- NbNi2 intermetallic in #191, at 12 GPa: HSE06 (remark: doubtful) lowest optical phonon at the zone centre (negative if imaginary) -56.33 cm⁻¹
- La2AuCu in Pm: PET-OMat-S (machine-learned potential) lowest optical phonon at the zone centre (negative if imaginary) 68.94 cm⁻¹
- Ta2AgAl intermetallic in #139: SevenNet-l3i5 (machine-learned potential) lowest optical phonon at the zone centre (negative if imaginary) 95.79 cm⁻¹
- MnAl intermetallic in #221, +1.6% biaxial strain in the (110) plane, other dimensions held: r2SCAN lowest optical phonon at the zone centre (negative if imaginary) 283.1 cm⁻¹
- cadmium zinc sulfide CdZnS2 in #115, -0.8% uniaxial strain along [001]: PBEsol lowest optical phonon at the zone centre (negative if imaginary) 67.46 cm⁻¹
- HfPtRhIn intermetallic in #216: PBEsol lowest optical phonon at the zone centre (negative if imaginary) 84.72 cm⁻¹
- TaTi2SiC4 in P3m1, at 4.5 GPa: r2SCAN lowest optical phonon at the zone centre (negative if imaginary) 92.33 cm⁻¹
- chromium sulfide Cr3S2 in #139: HSE06+D3(BJ) lowest optical phonon at the zone centre (negative if imaginary) 112.4 cm⁻¹
- strontium zinc tungsten oxide SrZnW2O8 in #82: PBEsol lowest optical phonon at the zone centre (negative if imaginary) -80.38 cm⁻¹, mean electronic relative permittivity 4.433, long-wavelength refractive index (mean over directions) 2.106, birefringence (extraordinary less ordinary index) 0.013
- ScHfN2 in R-3m: PET-MAD-S 1.6 (machine-learned potential) lowest optical phonon at the zone centre (negative if imaginary) 183.1 cm⁻¹
- MgCd2Hg2Te5 in Imm2: PBEsol lowest optical phonon at the zone centre (negative if imaginary) 21.33 cm⁻¹
- HfSeTe in #12: rev-vdW-DF2 lowest optical phonon at the zone centre (negative if imaginary) 55.08 cm⁻¹